formula  symmetry  system  method  remark  result
CdCN2  #166  uniaxially strained by +1.5% along [11-20]  r²SCAN+rVV10  -  computed E_gap 2.70 eV
Ga4N3P  #6  -  PET-MAD-S 1.6+D3(BJ) (machine-learned potential)  -  softest optical mode frequency at q = 0 (negative if unstable) 110.9 cm-1
amorphous Al2O3-La2O3-SiO2-HfO2 (25.7 mol% Al2O3, 24.3 mol% HfO2 and 17.1 mol% La2O3, balance SiO2)  -  -  r²SCAN+rVV10  a learned potential made the glass  mass per unit volume 5.009 g/cm^3; modulus of elasticity in tension 104.231 GPa; average cation coordination number 5.277; mean bond length 2.058 Å; formation energy per atom (E_form) -3.401 eV atom⁻¹
ZrAgCuSn  #216  -  r2SCAN meta-GGA  -  formation enthalpy -0.04 eV atom⁻¹
CsTbP4O12  #4  -  r2SCAN meta-GGA  -  bulk modulus 58 GPa
Y7Ni2Te2  Imm2  -  r2SCAN meta-GGA  -  magnetic moment on the nickel atom 0.03 μ_B
TiZnGa2  #123  -  r²SCAN+rVV10  -  bulk modulus 121 GPa
BeMg3SeTeS2  #8  -  DFT (PBEsol)  -  softest optical mode frequency at q = 0 (negative if unstable) 58.12 cm-1; one-third of the trace of the high-frequency dielectric tensor 5.106; static refractive index n(0) averaged over directions 2.260
ScZr2Ru2  #63  -  r2SCAN meta-GGA  -  n(Sc 3d) per atom summed over filled states 1.7; band center ε_3d − EF of occupied Sc states -1.92 eV; n(Zr 4d) per atom summed over filled states 3.0; band center ε_4d − EF of occupied Zr states -2.20 eV; n(Ru 4d) per atom summed over filled states 7.4; band center ε_4d − EF of occupied Ru states -2.34 eV
Ba2AgCuAs2  #187  -  DFT (PBEsol)  -  softest optical mode frequency at q = 0 (negative if unstable) 69.03 cm-1
Ru2Ni2Ge3Si  #6  -  WC  -  density of states within about 0.2 eV of the Fermi energy 0.352 states/eV per atom
CoCu2Al7  #128  W as a dilute alloying solute  r2SCAN meta-GGA  it replaces Cu  E_sol at the solubility limit 1.52 eV; change in volume on solute incorporation 9.6 Å³ per solute atom